Simulation summary

r2SCAN+rVV10 gives K3(SH)S (space group P21/c) a volume of the unit cell (Z = 4) of 640.8 Å³ and a volume per atom of 26.70 Å³.
PW91 predicts that Fe7W (space group Im-3m) has a cell volume V of 191.1 Å³ and a number of formula units Z of 2.
revTPSS predicts that L12 HfIr3 has a volume of the conventional unit cell (4 atoms) of 60.29 Å³.
r2SCAN gives Ca3Sc2O6 (space group I4/mmm) a cell volume V of 301.2 Å³, a number of atoms in the cell of 22 and a volume per atom of 13.69 Å³.
PBE+D3(BJ) gives NbWS4 (space group P-6m2) a unit cell volume (6 atoms) of 108.0 Å³.
r2SCAN gives Cs3RbOBr2 (space group Immm) a conventional cell volume of 579.7 Å³ and a number of atoms in the cell of 14.
HSE06 predicts that osmium tetraphosphide (space group C222_1) has a volume of the conventional unit cell (20 atoms) of 308.1 Å³.
r2SCAN+rVV10 predicts that K2Na2ZnAs2 (space group R-3m) has a unit cell volume (hexagonal axes, Z = 3) of 647.9 Å³ and a volume per atom of 30.85 Å³.
PET-OMat-S (machine-learned potential) predicts that Ga2Al4NAs5 (space group P3m1) has a cell volume V (12 atoms) of 255.3 Å³ and a volume per atom of 21.28 Å³.
PBEsol predicts that Ag3Zn2 (space group R-3m) has a unit cell volume (hexagonal axes, 15 atoms) of 231.1 Å³.
SG4 gives Hf2VGe2 (space group P4/mbm) a conventional cell volume of 168.5 Å³, a number of atoms in the cell of 10 and a volume per atom of 16.85 Å³.
r2SCAN gives Li4Pt3Si (space group R32) a unit cell volume (hexagonal axes, 48 atoms) of 680.6 Å³.